Calculated properties

1. PtMnSTe in R3m: rev-vdW-DF2 conventional cell volume (hexagonal axes) 258.4 Å³, number of atoms in the cell 12, volume per atom 21.53 Å³
2. monoclinic Zr$_{3}$CoBi in P2$_{1}$/m: r2SCAN unit cell volume (Z = 2) 212.4 Å³
3. tetragonal Hg$_{2}$SnPbAs$_{4}$ in I$\bar{4}$2m: SevenNet-0 (machine-learned potential) unit-cell volume (Z = 2) 498.9 Å³
4. Ga2Al3PSb4 in C2: HSE06 unit cell volume 544.7 Å³, number of atoms in the cell 20, volume per atom 27.24 Å³
5. W2TiVO8 in Pmmm: PBE (remark: doubtful) unit cell volume (12 atoms) 130.2 Å³
6. inverse Heusler Mn2CoGe in F-43m: PBEsol (remark: doubtful) unit cell volume 180.2 Å³, number of formula units Z 4
7. orthorhombic NaHgOBr in Pmma: PBE conventional cell volume 398.1 Å³, number of atoms in the cell 16
8. RbKPuF6 in P-31c: r2SCAN unit cell volume 391.5 Å³, number of atoms in the cell 18
9. tetragonal Zr$_{2}$CuZn in P4/mmm: mBEEF conventional cell volume 71.03 Å³, number of atoms in the cell 4, volume per atom 17.76 Å³
10. orthorhombic RbCdAuS$_{2}$ in Pcca: r2SCAN+rVV10 volume of the unit cell (20 atoms) 532.4 Å³
11. triclinic NCl in P$\bar{1}$: r2SCAN+rVV10 cell volume V 89.56 Å³, number of formula units Z 2, volume per atom 22.39 Å³
12. ordered SnZnSe₀.₂₅S₀.₂₅Te₁.₅ in P1̄: PBEsol volume of the unit cell 410.9 Å³, number of atoms in the cell 16
13. rutile HfO$_{2}$ in P4$_{2}$/mnm: PET-MAD-S 1.6 (machine-learned potential) unit cell volume 75.16 Å³, number of atoms in the cell 6
14. AsOF in P21/c: vdW-DF3-opt2 cell volume (12 atoms) 191.2 Å³, volume per atom 15.93 Å³
15. FeSi-type PtAl: EAM (force field) unit cell volume 122.5 Å³, number of atoms in the cell 8
16. tetragonal ZrVPt$_{6}$ in P4/mmm: r2SCAN volume of the unit cell 124.7 Å³, number of atoms in the cell 8
17. D022 NbAl3 in I4/mmm: optB88-vdW cell volume (Z = 2) 129.1 Å³
18. pyrite-type RhSe$_{2}$ in Pa$\bar{3}$: optB86b-vdW volume of the unit cell 221.9 Å³, number of atoms in the cell 12
19. Y3Sc2AlN6 in Cm: r2SCAN conventional cell volume (24 atoms) 304.6 Å³
20. tetragonal Ba$_{3}$LaC$_{4}$ in I4/mmm: PBEsol volume of the conventional unit cell 354.9 Å³, number of atoms in the cell 16, volume per atom 22.18 Å³
21. tetragonal Ti$_{5}$Re$_{3}$Ru in I4mm: r2SCAN conventional cell volume (18 atoms) 273.2 Å³, volume per atom 15.18 Å³
22. tetragonal CsNaMg$_{2}$P$_{2}$ in P4mm: PET-MAD-S 1.6+D3(BJ) (machine-learned potential) unit cell volume 157.3 Å³, number of formula units Z 1
23. yttrium manganese indium sulfide Y₃MnInS₇ in P6₃: r2SCAN unit-cell volume 520.6 Å³, number of formula units Z 2, volume per atom 21.69 Å³
24. monoclinic Sr$_{2}$MgPbS$_{4}$ in P2/m: PBEsol unit cell volume (8 atoms) 193.9 Å³
25. orthorhombic BeScAlS$_{4}$ in Pnma: r2SCANh unit cell volume (28 atoms) 564.2 Å³, volume per atom 20.15 Å³
26. Cu13Ge2 in P-1: r2SCAN unit cell volume 178.8 Å³, number of atoms in the cell 15, volume per atom 11.92 Å³
27. tetragonal RbGeO in I4/mmm: r2SCAN cell volume (Z = 4) 318.5 Å³
28. orthorhombic Ga$_{5}$As$_{2}$Sb$_{3}$ in Imm2: LDA cell volume V 509.3 Å³, number of atoms in the cell 20, volume per atom 25.47 Å³
29. tetragonal W$_{2}$Mo$_{2}$Si$_{7}$Ge in I4mm: optB88-vdW cell volume 338.0 Å³, number of atoms in the cell 24, volume per atom 14.09 Å³
30. rhombohedral LuGa$_{3}$O$_{6}$ in R3: MACE-MPA-0+D3(BJ) (machine-learned potential) volume of the conventional unit cell (hexagonal axes, Z = 3) 319.1 Å³
31. delta′-NbN in P63/mmc: PBEsol unit cell volume 41.69 Å³, number of formula units Z 2, volume per atom 10.42 Å³
32. CsCl-type MgPd: LDA volume of the conventional unit cell 29.94 Å³, number of formula units Z 1